Calculated properties

When the (100) face of InAlS<sub>2</sub> (space group No. 5) (thickness t = 5.0 Å) is calculated with DFT (r2SCAN), the VBM depth below vacuum is 5.87 eV. When the (10-10) face of Ba<sub>3</sub>Si<sub>6</sub>O<sub>12</sub>N<sub>2</sub> (space group No. 147) (top layer Si, then O, from the bulk band edges) is calculated with hybrid DFT (HSE06), the VBM depth below vacuum is 6.90 eV. When the (10-2) face of BaVO<sub>2</sub>(PO<sub>4</sub>) (space group No. 14) (top layer O, then O, from the bulk band edges) is calculated with DFT (r2SCAN), the VBM depth below vacuum is 7.21 eV. When the (100) face of trititanium pentaoxide (space group No. 13) (top layer O, then O and Ti, from the bulk band edges) is calculated with r2SCAN+U, the VBM depth below vacuum is 5.05 eV. When the (01-12) surface of Ba2ZnTeO6 (space group R-3m) (ending in Ba over O, from the bulk band edges) is calculated with hybrid DFT (HSE06), the VBM depth below vacuum is 5.50 eV. When the (102) surface of NaZn2InTe4 (space group I-42m) is calculated with DFT (r2SCAN), the VBM depth below vacuum is 5.36 eV. When the (10-10) face of KGdTe<sub>2</sub> (space group No. 166) (thickness t = 7.7 Å) is calculated with DFT (PBEsol), the VBM depth below vacuum is 4.50 eV. We ran r2SCAN+rVV10 on the (110) face of Ba(OH)<sub>2</sub>·H<sub>2</sub>O (space group No. 26) (top layer H (out of OH), then O (out of OH), OH and BaH, from the bulk band edges) and found that its VBM depth below vacuum is 5.76 eV.